r2SCAN run on orthorhombic Ga6Au2Pt (Immm) finished: modulus of elasticity in shear = 19.3 GPa, Young's modulus E = 54.1 GPa, Poisson's ratio (μ) = 0.40, density ρ = 10.1 g cm⁻³, bulk modulus of elasticity = 90.3 GPa, universal anisotropy index A^U = 0.76